Computed values

Task: estimate the r²SCAN with HSE06 band edges result for a Cl-for-O substitution in AgAlO<sub>2</sub> (space group P6<sub>3</sub>/mmc, No. 194) (atomic chemical potentials pinned by the products of host decomposition) (remark: further charges may be stable).
Answer: formation energy with Fermi level at valence band top (charge +1) 2.30 eV and formation energy with Fermi level at valence band top (charge 0) 5.07 eV

Q: What does r²SCAN with HSE06 band edges give for a Pt vacancy in MgO<sub>6</sub>PdPt<sub>2</sub> (space group Cmmm, No. 65) (atomic chemical potentials pinned by the products of host decomposition)?
A: The formation energy with Fermi level at valence band top (charge -2) is 7.04 eV, the formation energy with Fermi level at valence band top (charge -3) is 8.48 eV and the formation energy with Fermi level at valence band top (charge -4) is 10.20 eV.

Q: What does r²SCAN with HSE06 band edges give for a P-on-Zn antisite defect in chalcopyrite-type P<sub>2</sub>SnZn (in the growth regime where the defect forms most readily)?
A: The formation energy with Fermi level at valence band top (charge +3) is 0.55 eV, the formation energy with Fermi level at valence band top (charge +2) is 0.78 eV, the formation energy with Fermi level at valence band top (charge +1) is 1.32 eV, the formation energy with Fermi level at valence band top (charge 0) is 2.32 eV and the formation energy with Fermi level at valence band top (charge -1) is 3.66 eV.

Q: What does r²SCAN with HSE06 band edges give for a Ca interstitial in α-AlCaF<sub>5</sub> (in the growth regime where the defect forms most readily) (remark: further charges may be stable)?
A: The formation energy with Fermi level at valence band top (charge +2) is -9.88 eV, the formation energy with Fermi level at valence band top (charge +1) is -2.04 eV and the formation energy with Fermi level at valence band top (charge 0) is 6.90 eV.

Q: What does r²SCAN with HSE06 band edges give for an Yb-for-Pb substitution in O<sub>15</sub>Pb<sub>5</sub>TiZr<sub>4</sub> (space group Cm, No. 8) (2a site (-0.0, 0, 0.41), most favorable growth conditions for the defect)?
A: The formation energy with Fermi level at valence band top (charge +1) is -1.15 eV, the formation energy with Fermi level at valence band top (charge 0) is 1.31 eV, the formation energy with Fermi level at valence band top (charge -1) is 4.88 eV and the formation energy with Fermi level at valence band top (charge -2) is 8.59 eV.

Q: What does r²SCAN with HSE06 band edges give for a N-for-O substitution in KNb<sub>3</sub>O<sub>8</sub> (space group Cmcm, No. 63) (Wyckoff 4c, x = 0, y = 0.28, z = 0.25, in the chemical potential limit that most favors the defect)?
A: The formation energy with Fermi level at valence band top (charge +1) is 2.00 eV, the formation energy with Fermi level at valence band top (charge 0) is 3.09 eV and the formation energy with Fermi level at valence band top (charge -1) is 4.64 eV.

Q: What does r²SCAN with HSE06 band edges give for an O vacancy in enstatite (MgO<sub>3</sub>Si) (Wyckoff 8c, x = 0.17, y = 0.2, z = 0.72, in the chemical potential limit that most favors the defect) (remark: further charges may be stable)?
A: The formation energy with Fermi level at valence band top (charge +2) is -5.19 eV and the formation energy with Fermi level at valence band top (charge 0) is 1.42 eV.

Q: What does r²SCAN with HSE06 band edges give for interstitial Tb in TbHo3S6 (space group P21/m) (in the growth that favours it most) (remark: further charges may be stable)?
A: The formation energy with Fermi level at valence band top (charge +3) is -3.19 eV, the formation energy with Fermi level at valence band top (charge +2) is -1.64 eV, the formation energy with Fermi level at valence band top (charge +1) is 0.10 eV and the formation energy with Fermi level at valence band top (charge 0) is 1.96 eV.